DFT results

Crystal & Symmetry & Functional & Result \\
\hline
cubic MgTiAuCu & F$\bar{4}$3m, No. 216 & r²SCAN+SOC & conventional cell volume 251.7 Å³; number of atoms in the cell 16 \\
1T-palladium ditelluride & - & r²SCAN & conventional cell volume 75.18 Å³; number of formula units Z 1 \\
GeC & R3m & PBEsol & conventional cell volume (hexagonal axes) 641.5 Å³; number of formula units Z 27; volume per atom 11.88 Å³ \\
hcp zinc & - & PBE & conventional cell volume 30.28 Å³; number of atoms in the cell 2; volume per atom 15.14 Å³ \\
GeSb2Se2Te2 & R3m & vdW-DF-cx & conventional cell volume (hexagonal axes) 608.6 Å³; number of atoms in the cell 21; volume per atom 28.98 Å³ \\
NbPd6Au5 & Cmmm & r²SCAN & conventional cell volume (Z = 2) 386.2 Å³ \\
tetragonal ordered Cd$_{0.5}$Zn$_{0.5}$S & P$\bar{4}$m2, No. 115 & r²SCAN & conventional cell volume 89.38 Å³; number of atoms in the cell 4 \\
MgCo6Ge6 & P-62m & r²SCAN & conventional cell volume (Z = 1) 166.3 Å³ \\